Simulation summary

Mn₈O₂₁ (space group P1̄, No. 2) / r²SCAN+U shifted to the HSE06 gap / calculated absorption onset energy minus bandgap: 0.06 eV / E_onset (direct absorption, α = 10/μm): 1.67 eV / absorption coefficient at 589 nm from direct transitions: 5.7 per μm / η_max of an ideal 0.5 μm thick solar cell (direct transitions only): 29.7 %
Pb₃Mn₂PaO₉ (space group P3̄m1, No. 164) / DFT-HSE06 / magnitude of the largest Mn magnetic moment within atomic spheres: 3.04 μB / magnitude of the largest O magnetic moment within atomic spheres: 0.13 μB
YH₂(111) on top of Ge(111) / r²SCAN+rVV10 (remark: this method failed a lab check: work of separation) / work of separation per unit area: 1.72 J m⁻²
MgTi₂CoIr₂Al₂ (space group P4̄m2, No. 115) / DFT-r2SCAN / Vzz at the Al nucleus: 0.05 ×10²¹ V/m² / Al quadrupolar coupling magnitude: 0.192 MHz / frequency of the uppermost Al NQR line: 0.054 MHz
CdNiGa4O8 (space group R3m) / r²SCAN+U / shortest Ga–O bond length: 1.92 Å / shortest Ni–O bond length: 2.01 Å / shortest Cd–O bond length: 2.08 Å
cubic boron arsenide / MS2 / enthalpy of formation: -0.18 eV per atom
V₃CoNi₄ (space group I4/mmm, No. 139) / DFT-r2SCAN / interband imaginary permittivity ε″ at 3 eV: 24 / interband imaginary permittivity ε″ at 5 eV: 9.1
TiSi₂(010) (Fddd) on top of Li₃TaO₄(001) / r²SCAN+rVV10 / shortest film–substrate distance: 1.91 Å / interface dipole Δ: 1.28 eV
Sr₆TiO₈ (space group Fm3̄m, No. 225), chlorine atom occupying an oxygen lattice site (ClO), 24e Wyckoff site, (x, y, z) = (0.2, 0, 0) / r²SCAN with HSE06 band edges (remark: further charges may be stable) / unpaired electron number in the q = +1 state: 0.00 / unpaired electron number in the q = 0 state: 1
Ni₃Cu₂Zn₂ (space group C2/m, No. 12) / DFT-r2SCAN / resistivity × MFP, worst axis: 9.39 ×10⁻¹⁶ Ω m² / degree of transport spin polarisation: 48 %
CaPdP₂O₇ (space group Imma, No. 74), vacancy on the palladium sublattice (VPd), in the growth regime where the defect forms most readily / r²SCAN with HSE06 band edges (remark: further charges may be stable) / formation energy at the VBM for charge state -2: 3.33 eV
CsBa(CO3)2 (space group C2/c) / DFT-r2SCAN / cell volume per atom: 18.5 A^3/atom
CuScHfS4 (space group Imma) / r²SCAN+SOC (remark: The undoped crystal's own electrons and holes change the coefficient by 10 μV/K or more up to 10¹⁸ per cm³ at 300 K, up to 10¹⁹ at 600 K and up to 10²⁰ at 900 K, and the second set's often at heavier doping and lower temperature too. Those values, of which some even have their sign reversed, hang on the gap, and on giving electrons and holes the same relaxation time. r2SCAN usually makes a gap too narrow. HSE06 gives these bands a gap of 0.89 eV) / thermopower S (undoped, c direction, 300 K): -143 μV/K / thermopower S (undoped, c direction, 600 K): -39 μV/K / thermopower S (undoped, c direction, 900 K): -6 μV/K
CaAg₂PuCl₈ (space group P2/m, No. 10) / r²SCAN+U / mean Bader effective charge QB of Ag: 0.69 e / mean Bader effective charge QB of Ca: 1.60 e / mean Bader effective charge QB of Pu: 2.26 e / mean Bader effective charge QB of Cl: -0.66 e
Zr₃Ru₄Sb (space group R3̄m, No. 166), 121Sb Mössbauer parameters / DFT-r2SCAN / δ(Sb) relative to InSb: 2.99 mm/s / quadrupole coupling eQV_zz at the Sb site: 0.18 mm/s / Vzz at the Sb nucleus: -0.41 ×10²¹ V/m² / electric field gradient asymmetry η at the antimony nucleus: 0.00
Sb(0001)/TiO2-terminated cubic perovskite-type SrTiO₃(001) / r²SCAN+rVV10 (remark: this method failed a lab check: a work of adhesion's change between two substrates) / interface separation energy: 0.420 J m⁻² / work of adhesion (capped at twice the metal surface energy): 0.418 J m⁻²
LiScBr4 (space group P2/m) / DFT-r2SCAN (remark: doubtful) / average electron effective mass: 1.36 mₑ
KPN2 (space group I-42d) / DD-RSH-CAM / calculated DD-RSH-CAM band gap: 6.43 eV
YGaH₆ (space group R3̄m, No. 166), +2% biaxial strain in (0001), no Poisson relaxation / PET-OMAD-S (machine-learned potential) / frequency of the lowest Γ-point optical mode (negative values denote imaginary frequencies): -126.2 1/cm
C8H12ClCu (space group P-1) / r²SCAN+rVV10 / band center ε_3p − E_VBM of occupied Cl states: -2.77 eV
NiAlGe (space group F4̄3m, No. 216) / SevenNet-l3i5 (machine-learned potential) / frequency of the lowest Γ-point optical mode (negative values denote imaginary frequencies): 195.3 1/cm
AgAl₃As₂Se₂ (space group P4̄m2, No. 115), magnesium atom occupying an aluminum lattice site (MgAl), Wyckoff position 2f (0.5, 0.5, 0.26) / DFT-HSE06 / (-/0) level relative to the valence band maximum: 0.14 eV / (-/0) level's depth below the conduction band minimum: 1.92 eV
potassium hexachlorostannate (space group P2₁/c, No. 14) / r²SCAN+rVV10 / me*[010]: 0.68 mₑ / me* (⊥ ab): 0.69 mₑ / effective mass of electrons along the crystallographic a axis: 0.79 mₑ
Ba₆IrPtAu₂ (space group R3, No. 146) / DFT-r2SCAN / resistivity × MFP, worst axis: 39.4 ×10⁻¹⁶ Ω m²
Ta₄Mn (space group I4/m, No. 87) / DFT-r2SCAN / density of states at the Fermi energy including spin-orbit interaction: 0.81 per eV per atom / cohesive energy per atom with spin-orbit coupling (SOC): 6.66 eV per atom
cubic perovskite lanthanum aluminate / PBEsol+D3 / calculated band-gap energy: 3.44 eV; vs experiment: LaAlO3 (perovskite, R-3c): band gap = 5.6 eV
Sr4Ag2HgCd3V6O24 (space group C2/c), temperature: 300, doping: 20 / scattering in proportion to the density of states in r²SCAN with spin-orbit coupling / Seebeck coefficient α with DOS-proportional scattering at an n-type carrier density of 10²⁰ cm⁻³ and 300 K: -248 μV/K / thermopower at p = 10²⁰ cm⁻³ and T = 300 K with a scattering rate proportional to the density of states: 309 μV/K
Ni2RuRh5 (space group I4/mmm) / DFT-r2SCAN / real permittivity ε′ at 633 nm: -28 / ε″(633 nm): 34
Sc₂Al (space group P6₃/mmc, No. 194) / DFT-HSE06 / a-axis length: 4.883 Å / lattice constant c: 6.190 Å; vs experiment: a = 4.888, c = 6.166 Å (Ni2In type, powder, X-ray diffraction)
BaLa₅S₈ (space group I4̄, No. 82) / DFT-r2SCAN / volume-normalised absorption cross-section of a small spherical particle in water over 400–700 nm: 1.6 μm²/μm³ / volume-normalised absorption cross-section of a small spherical particle in water over 700–1350 nm: 3.6 μm²/μm³
usovite-type Ba₂CaCuFe₂F₁₄ / r²SCAN+U / magnetic moment: 0.45 μB/atom
In₃(BF₄)F₂ (space group Cmcm, No. 63) / DFT-HSE06 / calculated band-gap energy: 2.57 eV